DFT results

Formula; Space group; Method; Enthalpy of formation [eV/atom]
Ge3SiC; Cm; PBEsol; 0.35
Nb2WCoB3; Cmcm; r2SCAN; -0.63
HfRuSi; Pnma; PBEsol; -0.95
La2Zn3Ge; Pmm2; r2SCAN+SOC; -0.57
Li3InP2; I-42d; HSE06; -0.68
La3Zn2Ga; Cmmm; r2SCAN; -0.43
TiCo5Al4; P4/mmm; PET-OMat-S (machine-learned potential); -0.57
TlNi2S2; I4/mmm; r2SCAN; -0.39
TlCaLaCl6; P-31c; r2SCAN+rVV10; -2.41
RbAuTe; Pmma; r2SCAN+rVV10; -0.74
SrAcCuO4; Cmcm; r2SCAN; -2.48
ZrCuGe; Pnma; r2SCAN; -0.64